| Formula | Space group | Theory | Result |
|---|---|---|---|
| monoclinic ordered In₀.₂₅Ga₀.₅Al₀.₂₅Sb₀.₅As₀.₅ | Cm, no. 8 | r2SCAN meta-GGA | conventional cell volume (16 atoms) 435.9 Å³ |
| tetragonal Ni₂YB₂C | I4/mmm, no. 139 | r2SCAN meta-GGA | cell volume 128.9 Å³; number of atoms in the cell 12 |